Calculated properties

crystal  symmetry  case  theory  result  experimental value
Cs3BiSe3  P213  -  r2SCAN+rVV10  constant-volume heat capacity at 50 K 115.5 J/(mol K); constant-volume heat capacity at 100 K 152.6 J/(mol K); constant-volume heat capacity at 200 K 168.0 J/(mol K); constant-volume heat capacity at 298 K 171.5 J/(mol K); constant-volume heat capacity at 600 K 173.6 J/(mol K); constant-volume heat capacity at 1000 K 174.3 J/(mol K)  -
chernovite-(Y) (AsO4Y)  -  -  r²SCAN  constant-volume heat capacity at 50 K 15.0 J/(mol K); constant-volume heat capacity at 100 K 47.4 J/(mol K); constant-volume heat capacity at 200 K 88.2 J/(mol K); constant-volume heat capacity at 298 K 109.8 J/(mol K); constant-volume heat capacity at 600 K 135.6 J/(mol K); constant-volume heat capacity at 1000 K 144.0 J/(mol K)  heat capacity = 120.75 J/(mol K) (single crystal, 298.15 K)
GeMn2Te4  #62  -  r2SCAN+rVV10  energy above hull (E_hull) 36 meV/atom; E_coh per atom 3.32 eV/atom; total density of states (TDOS) at E_F 0.11 per eV per atom; γ_band 1.75 mJ/(mol K²); density ρ 5.73 g/cm³; spin-orbit-corrected formation energy per atom -0.316 eV/atom  -
AsFe3W2  #194  -  PBEsol+DMFT  electronic specific-heat coefficient γ 43.014 mJ/(mol K²)  -
NiPt3Te4  #69  +1% (001) biaxial strain  PBEsol+DMFT  electronic specific-heat coefficient γ 4.288 mJ/(mol K²)  -
YbNiB4  Pbam  -  r²SCAN  energy above hull (E_hull) 30 meV/atom; E_coh per atom 5.76 eV/atom; total density of states (TDOS) at E_F 0.34 per eV per atom; γ_band 4.74 mJ/(mol K²); density ρ 8.18 g/cm³; spin-orbit-corrected formation energy per atom -0.541 eV/atom  -
SSe7Zn8  #216  -  r²SCAN  volume V at room temperature 22.52 A^3/atom; theoretical density at a temperature of 300 K 5.11 g/cm³; static bulk modulus 67 GPa; bulk modulus (0 K) 66 GPa; bulk modulus (300 K) 65 GPa; C_p(300 K) 379 J/(mol K)  -
Mn  #194  (0001) slab, 15.9 Å thick  PBEsol+DMFT  electronic specific-heat coefficient γ 4.671 mJ/(mol K²)  -
AlMoRh2  #123  -  PBEsol+DMFT  electronic specific-heat coefficient γ 3.620 mJ/(mol K²)  -
antiperovskite Ca3GeN  -  -  r2SCAN, harmonic, at constant volume  lattice specific heat at 298 K in the harmonic approximation (r2SCAN) 113.5 J/(mol K)  -
CoGe4NiY2  #38  -  r²SCAN  energy above hull (E_hull) 1 meV/atom; E_coh per atom 4.82 eV/atom; total density of states (TDOS) at E_F 0.44 per eV per atom; γ_band 8.32 mJ/(mol K²); density ρ 6.93 g/cm³  -
La2Si3  #63  -  r²SCAN  energy above hull (E_hull) 20 meV/atom; E_coh per atom 5.12 eV/atom; total density of states (TDOS) at E_F 0.56 per eV per atom; γ_band 6.60 mJ/(mol K²); density ρ 5.17 g/cm³  -
Pd3Ga7  -  -  r²SCAN  volumetric change from elements to compound -5.59 %; formation enthalpy ΔH_f -406.5 kJ/mol; reaction energy for formation from competing phases -21.9 kJ/mol; elastic modulus (E) 137.200 GPa; B 108.8 GPa; shear modulus of elasticity 53.2 GPa  -
Ba2O6PrRu  #12  -  r²SCAN  constant-volume heat capacity at 50 K 56 J/(mol K); constant-volume heat capacity at 100 K 114 J/(mol K); constant-volume heat capacity at 200 K 178 J/(mol K); constant-volume heat capacity at 298 K 208 J/(mol K); constant-volume heat capacity at 600 K 237 J/(mol K); constant-volume heat capacity at 1000 K 245 J/(mol K)  -
Ge2MnPd3  #62  -  r²SCAN  energy above hull (E_hull) 0.0 meV/atom; E_coh per atom 4.35 eV/atom; total density of states (TDOS) at E_F 0.29 per eV per atom; γ_band 4.02 mJ/(mol K²); density ρ 9.55 g/cm³  -
FeTi8V2  #12  -  r²SCAN  energy above hull (E_hull) 80 meV/atom; E_coh per atom 4.65 eV/atom; total density of states (TDOS) at E_F 0.67 per eV per atom; γ_band 17.4 mJ/(mol K²); density ρ 4.99 g/cm³  -